Task: estimate the DFT-r2SCAN result for ilmenite-type LiAsO3 (space group R-3).
Answer: vibrational entropy at 50 K 2.5 J/(mol K), vibrational entropy at 100 K 11.0 J/(mol K), vibrational entropy at 200 K 39.0 J/(mol K), vibrational entropy at 298 K 68.5 J/(mol K), vibrational entropy at 600 K 139.0 J/(mol K) and vibrational entropy at 1000 K 198.5 J/(mol K)

Task: estimate the DFT-r2SCAN result for TmPO4 (thulium phosphate) (space group I4_1/amd).
Answer: vibrational entropy at 50 K 4.8 J/(mol K), vibrational entropy at 100 K 22.2 J/(mol K), vibrational entropy at 200 K 62.4 J/(mol K), vibrational entropy at 298 K 97.2 J/(mol K), vibrational entropy at 600 K 178.2 J/(mol K) and vibrational entropy at 1000 K 247.8 J/(mol K)

Task: estimate the DFT-r2SCAN result for MgAgP (space group F-43m).
Answer: vibrational entropy at 50 K 14.7 J/(mol K), vibrational entropy at 100 K 38.4 J/(mol K), vibrational entropy at 200 K 76.8 J/(mol K), vibrational entropy at 298 K 103.5 J/(mol K), vibrational entropy at 600 K 153.9 J/(mol K) and vibrational entropy at 1000 K 191.4 J/(mol K)

Q: What does r²SCAN+U+rVV10 give for BaCrSn2F8 (space group P-1)?
A: The vibrational entropy at 50 K is 44 J/(mol K), the vibrational entropy at 100 K is 125 J/(mol K), the vibrational entropy at 200 K is 264 J/(mol K), the vibrational entropy at 298 K is 366 J/(mol K), the vibrational entropy at 600 K is 563 J/(mol K) and the vibrational entropy at 1000 K is 713 J/(mol K).

Task: estimate the r²SCAN+U result for KFe(SO4)2 (space group C2/m).
Answer: vibrational entropy at 50 K 24 J/(mol K), vibrational entropy at 100 K 72 J/(mol K), vibrational entropy at 200 K 160 J/(mol K), vibrational entropy at 298 K 230 J/(mol K), vibrational entropy at 600 K 391 J/(mol K) and vibrational entropy at 1000 K 529 J/(mol K)

Task: estimate the DFT-r2SCAN result for MgZrPt2Bi2 (space group I-42d).
Answer: vibrational entropy at 50 K 32.4 J/(mol K), vibrational entropy at 100 K 92.4 J/(mol K), vibrational entropy at 200 K 180.0 J/(mol K), vibrational entropy at 298 K 236.4 J/(mol K), vibrational entropy at 600 K 339.0 J/(mol K) and vibrational entropy at 1000 K 414.6 J/(mol K)

Q: What does r²SCAN+U give for Zn2Fe3RhO8 (space group R-3m)?
A: The vibrational entropy at 50 K is 11 J/(mol K), the vibrational entropy at 100 K is 53 J/(mol K), the vibrational entropy at 200 K is 157 J/(mol K), the vibrational entropy at 298 K is 252 J/(mol K), the vibrational entropy at 600 K is 463 J/(mol K) and the vibrational entropy at 1000 K is 633 J/(mol K).

Task: estimate the DFT-r2SCAN result for perovskite NdRhO3 (space group Pnma).
Answer: vibrational entropy at 50 K 6.5 J/(mol K), vibrational entropy at 100 K 25.5 J/(mol K), vibrational entropy at 200 K 67.0 J/(mol K), vibrational entropy at 298 K 102.5 J/(mol K), vibrational entropy at 600 K 179.0 J/(mol K) and vibrational entropy at 1000 K 240.0 J/(mol K)

Q: What does r²SCAN+rVV10 give for Ag2ZnSnTe3S (space group Cm)?
A: The vibrational entropy at 50 K is 76.8 J/(mol K), the vibrational entropy at 100 K is 162.4 J/(mol K), the vibrational entropy at 200 K is 280.0 J/(mol K), the vibrational entropy at 298 K is 355.2 J/(mol K), the vibrational entropy at 600 K is 491.2 J/(mol K) and the vibrational entropy at 1000 K is 592.8 J/(mol K).

Q: What does DFT-r2SCAN give for RhSn (space group P2_13)?
A: The vibrational entropy at 50 K is 7.4 J/(mol K), the vibrational entropy at 100 K is 26.0 J/(mol K), the vibrational entropy at 200 K is 54.6 J/(mol K), the vibrational entropy at 298 K is 73.4 J/(mol K), the vibrational entropy at 600 K is 107.6 J/(mol K) and the vibrational entropy at 1000 K is 132.8 J/(mol K).

Task: estimate the DFT-r2SCAN result for Cu2HgSnSe2S2 (space group C2).
Answer: vibrational entropy at 50 K 55.2 J/(mol K), vibrational entropy at 100 K 128.0 J/(mol K), vibrational entropy at 200 K 237.6 J/(mol K), vibrational entropy at 298 K 310.4 J/(mol K), vibrational entropy at 600 K 445.6 J/(mol K) and vibrational entropy at 1000 K 546.4 J/(mol K)

Task: estimate the r²SCAN+U result for Cs3Co2F9 (space group C2/c).
Answer: vibrational entropy at 50 K 73 J/(mol K), vibrational entropy at 100 K 175 J/(mol K), vibrational entropy at 200 K 339 J/(mol K), vibrational entropy at 298 K 455 J/(mol K), vibrational entropy at 600 K 683 J/(mol K) and vibrational entropy at 1000 K 858 J/(mol K)